DFT results

Hf2Se (space group P63/mmc)
functional: LDA
density of states within about 0.2 eV of the Fermi energy: 0.377 states/eV per atom